At the r2SCAN meta-GGA level, K2Ba2SCl4 in Cm shows a total moment μ_tot of 0.00 μB per formula unit.
According to r2SCAN meta-GGA, Y2CBr in P63/mmc has a total moment μ_tot of 0.00 μB per formula unit.
At the r²SCAN0 level, Mg2BeF6 in P-31m shows a total moment μ_tot of 0.00 μB per formula unit.
At the r2SCAN meta-GGA level, La4FeSn8 in Pmm2 shows a total moment μ_tot of 0.00 μB per formula unit.
According to r2SCAN meta-GGA, BaGa(BO3)F2 in P63/m has a total moment μ_tot of 0.00 μB per formula unit.
At the GGA-PBEsol level, HfCo6Sn in P4/mmm (remark: another spin order may be lower) shows a total moment μ_tot of 5.77 μB per formula unit.
At the r2SCAN meta-GGA level, Y3O4I in P4/mmm shows a total moment μ_tot of 0.00 μB per formula unit.
According to WC, RhCoAl2 in P4/mmm has a total moment μ_tot of 0.20 μB per formula unit.
At the r²SCAN+rVV10 level, Mn2ZnSb2 in P42/nmc shows a total moment μ_tot of 0.00 μB per formula unit.
According to HSE06 hybrid DFT, Y2Pt2O7 in Imma has a total moment μ_tot of 0.00 μB per formula unit.
According to r²SCAN+rVV10, MgPt2Co in C2/m (remark: another spin order may be lower) has a total moment μ_tot of 2.31 μB per formula unit.
At the r2SCAN meta-GGA level, HfTi2C3 in Immm shows a total moment μ_tot of 0.00 μB per formula unit.
According to PBE+U, MnBi2O6 in P42/mnm (remark: other calculations of this phase find no net moment) has a total moment μ_tot of 2.67 μB per formula unit.
At the r²SCAN+rVV10 level, CuAlSiTe4 in I-4 shows a total moment μ_tot of 0.00 μB per formula unit.
At the LAK level, EuF2 in Fm-3m shows a total moment μ_tot of 7.00 μB per formula unit.
At the r²SCAN+U level, BaVSi2O6 in I4/m (remark: the magnetic order is undecided) shows a total moment μ_tot of 0.00 μB per formula unit.